DFT results

NbV2W3 [C2/m] was studied in r2SCAN meta-GGA, where its electric field gradient Vzz at Nb equals -1.39 ×10²¹ V/m², its quadrupole asymmetry parameter for niobium equals 0.70, its modulus of the niobium nuclear quadrupole coupling e²Qq/h equals 10.7 MHz and its highest-frequency Nb NQR line equals 1.71 MHz.
As2Ba2OZn2 [P6_3/mmc, hexagonal] was studied in r2SCAN meta-GGA, where its electric field gradient Vzz at Zn equals -0.107 ×10²¹ V/m², its quadrupole asymmetry parameter for zinc equals 0.00, its modulus of the zinc nuclear quadrupole coupling e²Qq/h equals 0.317 MHz, its highest-frequency Zn NQR line equals 0.095 MHz, its electric field gradient Vzz at As equals -14.6 ×10²¹ V/m² and its quadrupole asymmetry parameter for arsenic equals 0.00.
Within r2SCAN+U, F6Fe2Rb [Pnma, orthorhombic] is found to have an electric field gradient Vzz at Rb of 2.03 ×10²¹ V/m², a quadrupole asymmetry parameter for rubidium of 0.48, a modulus of the rubidium nuclear quadrupole coupling e²Qq/h of 6.54 MHz and a highest-frequency Rb NQR line of 3.40 MHz.
AlS3Te [P2_1/c, monoclinic] was studied in r2SCAN+rVV10, where its electric field gradient Vzz at Al equals 1.14 ×10²¹ V/m², its quadrupole asymmetry parameter for aluminum equals 0.53, its modulus of the aluminum nuclear quadrupole coupling e²Qq/h equals 4.03 MHz, its highest-frequency Al NQR line equals 1.15 MHz, its electric field gradient Vzz at Te equals -32.3 ×10²¹ V/m² and its quadrupole asymmetry parameter for tellurium equals 0.74.
Within r2SCAN meta-GGA, Sc3Ni [Immm] is found to have an electric field gradient Vzz at Ni of -5.32 ×10²¹ V/m², a quadrupole asymmetry parameter for nickel of 0.71, a modulus of the nickel nuclear quadrupole coupling e²Qq/h of 20.8 MHz and a highest-frequency Ni NQR line of 11.3 MHz.
Within r2SCAN meta-GGA, GeScZn [P6_3/mmc, hexagonal] is found to have an electric field gradient Vzz at Zn of 1.77 ×10²¹ V/m², a quadrupole asymmetry parameter for zinc of 0.00, a modulus of the zinc nuclear quadrupole coupling e²Qq/h of 5.23 MHz, a highest-frequency Zn NQR line of 1.57 MHz, an electric field gradient Vzz at Ge of -0.63 ×10²¹ V/m² and a quadrupole asymmetry parameter for germanium of 0.00.
Within r2SCAN+rVV10, C18H12MnNO7 [P-1, triclinic] is found to have an electric field gradient Vzz at N of -4.33 ×10²¹ V/m², a quadrupole asymmetry parameter for nitrogen of 0.21, a modulus of the nitrogen nuclear quadrupole coupling e²Qq/h of 2.14 MHz, a highest-frequency N NQR line of 1.72 MHz, an electric field gradient Vzz at Mn of 5.51 ×10²¹ V/m² and a quadrupole asymmetry parameter for manganese of 0.99.
Within r2SCAN meta-GGA, Fe4InIr2Si [P-4m2, tetragonal] is found to have an electric field gradient Vzz at In of -0.61 ×10²¹ V/m², a quadrupole asymmetry parameter for indium of 0.00, a modulus of the indium nuclear quadrupole coupling e²Qq/h of 11.5 MHz, a highest-frequency In NQR line of 1.91 MHz and a quadrupole asymmetry parameter for silicon of 0.00.
NiO16Pt12 [P-1, triclinic] was studied in r2SCAN+U, where its electric field gradient Vzz at Ni equals -1.14 ×10²¹ V/m², its quadrupole asymmetry parameter for nickel equals 0.56, its modulus of the nickel nuclear quadrupole coupling e²Qq/h equals 4.47 MHz and its highest-frequency Ni NQR line equals 2.35 MHz.
Within r2SCAN meta-GGA, AgF5RbY [C2/c, monoclinic] is found to have an electric field gradient Vzz at Y of 5.08 ×10²¹ V/m² and a quadrupole asymmetry parameter for yttrium of 0.60.
As3Rh4Sn [Pm, monoclinic] was studied in r2SCAN meta-GGA, where its electric field gradient Vzz at Sn equals -11.5 ×10²¹ V/m² and its quadrupole asymmetry parameter for tin equals 0.79.
Within r2SCAN+rVV10, K3GdP2S8 [P21] is found to have an electric field gradient Vzz at Gd of -10.9 ×10²¹ V/m², a quadrupole asymmetry parameter for gadolinium of 0.15, a modulus of the gadolinium nuclear quadrupole coupling e²Qq/h of 335 MHz and a highest-frequency Gd NQR line of 168 MHz.
Within r2SCAN meta-GGA, In2Rh4YZn [P4/mmm, tetragonal] is found to have an electric field gradient Vzz at Y of 0.80 ×10²¹ V/m², a quadrupole asymmetry parameter for yttrium of 0.00, an electric field gradient Vzz at Rh of -2.09 ×10²¹ V/m², a quadrupole asymmetry parameter for rhodium of 0.12, an electric field gradient Vzz at Zn of 0.27 ×10²¹ V/m² and a quadrupole asymmetry parameter for zinc of 0.00.
Within r2SCAN meta-GGA, Ni5Te [C2/m, monoclinic] is found to have an electric field gradient Vzz at Te of 2.99 ×10²¹ V/m² and a quadrupole asymmetry parameter for tellurium of 0.58.
Ba2BiPuO6 [C2/m] was studied in r2SCAN+U, where its electric field gradient Vzz at Ba equals -7.70 ×10²¹ V/m², its quadrupole asymmetry parameter for barium equals 0.64, its modulus of the barium nuclear quadrupole coupling e²Qq/h equals 43.9 MHz, its highest-frequency Ba NQR line equals 23.4 MHz, its electric field gradient Vzz at Bi equals -1.85 ×10²¹ V/m² and its quadrupole asymmetry parameter for bismuth equals 0.10.
BrF3Pb2 [C2/m, monoclinic] was studied in r2SCAN meta-GGA, where its electric field gradient Vzz at Br equals -4.87 ×10²¹ V/m², its quadrupole asymmetry parameter for bromine equals 0.28, its modulus of the bromine nuclear quadrupole coupling e²Qq/h equals 36.4 MHz and its highest-frequency Br NQR line equals 18.4 MHz.
Within r2SCAN meta-GGA, AgAl2SrZn [Imm2, orthorhombic] is found to have an electric field gradient Vzz at Sr of 1.52 ×10²¹ V/m², a quadrupole asymmetry parameter for strontium of 0.38, a modulus of the strontium nuclear quadrupole coupling e²Qq/h of 11.2 MHz, a highest-frequency Sr NQR line of 1.85 MHz, an electric field gradient Vzz at Ag of -1.10 ×10²¹ V/m² and a quadrupole asymmetry parameter for silver of 0.50.
C18H38FeN14Ni [P-1, triclinic] was studied in r2SCAN+rVV10, where its electric field gradient Vzz at Ni equals 2.90 ×10²¹ V/m², its quadrupole asymmetry parameter for nickel equals 0.85, its modulus of the nickel nuclear quadrupole coupling e²Qq/h equals 11.4 MHz, its highest-frequency Ni NQR line equals 6.33 MHz, its electric field gradient Vzz at Fe equals 0.42 ×10²¹ V/m² and its quadrupole asymmetry parameter for iron equals 0.98.
In3La3Y2 [Immm, orthorhombic] was studied in r2SCAN meta-GGA, where its electric field gradient Vzz at Y equals 5.15 ×10²¹ V/m² and its quadrupole asymmetry parameter for yttrium equals 0.48.
Within r2SCAN+U, ClNiO3Sr2 [P4/nmm, tetragonal] is found to have an electric field gradient Vzz at Ni of 0.86 ×10²¹ V/m², a quadrupole asymmetry parameter for nickel of 0.00, a modulus of the nickel nuclear quadrupole coupling e²Qq/h of 3.37 MHz, a highest-frequency Ni NQR line of 1.68 MHz, an electric field gradient Vzz at Cl of 0.57 ×10²¹ V/m² and a quadrupole asymmetry parameter for chlorine of 0.00.
Within r2SCAN meta-GGA, Ca3Au4In2 [C2/m] is found to have an electric field gradient Vzz at In of 13.2 ×10²¹ V/m², a quadrupole asymmetry parameter for indium of 0.48, a modulus of the indium nuclear quadrupole coupling e²Qq/h of 246 MHz and a highest-frequency In NQR line of 40.3 MHz.
Au6SnBi [Pmm2] was studied in r2SCAN meta-GGA, where its electric field gradient Vzz at Sn equals -9.17 ×10²¹ V/m², its quadrupole asymmetry parameter for tin equals 0.16, its electric field gradient Vzz at Bi equals -19.9 ×10²¹ V/m², its quadrupole asymmetry parameter for bismuth equals 0.73, its modulus of the bismuth nuclear quadrupole coupling e²Qq/h equals 203 MHz and its highest-frequency Bi NQR line equals 32.4 MHz.
GeNbRhRu [I-4m2, tetragonal] was studied in r2SCAN meta-GGA, where its electric field gradient Vzz at Nb equals -4.15 ×10²¹ V/m², its quadrupole asymmetry parameter for niobium equals 0.00, its modulus of the niobium nuclear quadrupole coupling e²Qq/h equals 32.1 MHz, its highest-frequency Nb NQR line equals 5.36 MHz, its electric field gradient Vzz at Ru equals -1.01 ×10²¹ V/m² and its quadrupole asymmetry parameter for ruthenium equals 0.00.
CuF6Na2Pb [P2_1/c, monoclinic] was studied in r2SCAN+U, where its electric field gradient Vzz at Cu equals -23.0 ×10²¹ V/m², its quadrupole asymmetry parameter for copper equals 0.09, its modulus of the copper nuclear quadrupole coupling e²Qq/h equals 122 MHz and its highest-frequency Cu NQR line equals 61.1 MHz.